DFT results

1. Na2SrThS4 (space group P2/m): r²SCAN+rVV10 mean Bader charge on sodium atoms 0.87 e, mean Bader charge on strontium atoms 1.51 e, mean Bader charge on thorium atoms 2.36 e, mean Bader charge on sulfur atoms -1.40 e
2. C₇H₇NO₅U (space group P1̄, no. 2): r²SCAN+rVV10 mean Bader charge on nitrogen atoms -1.35 e, mean Bader charge on hydrogen atoms 0.16 e, mean Bader charge on uranium atoms 3.09 e, mean Bader charge on carbon atoms 0.40 e, mean Bader charge on oxygen atoms -1.12 e
3. Cu₂Pd₄Mg₂B (space group I4/mmm, no. 139): r2SCAN mean Bader charge on magnesium atoms 1.61 e, mean Bader charge on palladium atoms -0.78 e, mean Bader charge on copper atoms -0.09 e, mean Bader charge on boron atoms 0.09 e
4. Ca2MgPt4Si3 (space group P-4m2): r2SCAN mean Bader charge on calcium atoms 1.44 e, mean Bader charge on magnesium atoms 1.58 e, mean Bader charge on platinum atoms -1.68 e, mean Bader charge on silicon atoms 0.75 e
5. AlRh₄Sc₃ (space group R3̄m, no. 166): r2SCAN mean Bader charge on scandium atoms 1.58 e, mean Bader charge on rhodium atoms -1.57 e, mean Bader charge on aluminum atoms 1.54 e
6. Ti4InSiN2 (space group P-6m2): r2SCAN mean Bader charge on titanium atoms 1.45 e, mean Bader charge on indium atoms -0.85 e, mean Bader charge on silicon atoms -1.15 e, mean Bader charge on nitrogen atoms -1.91 e
7. CoSn₂V₃P₆O₂₄ (space group P1, no. 1): r²SCAN+U mean Bader charge on cobalt atoms 1.51 e, mean Bader charge on tin atoms 1.55 e, mean Bader charge on vanadium atoms 2.34 e, mean Bader charge on phosphorus atoms 3.89 e, mean Bader charge on oxygen atoms -1.46 e
8. In₄Pt₃Sr₂ (space group P6̄2m, no. 189): r2SCAN mean Bader charge on strontium atoms 1.42 e, mean Bader charge on platinum atoms -1.47 e, mean Bader charge on indium atoms 0.39 e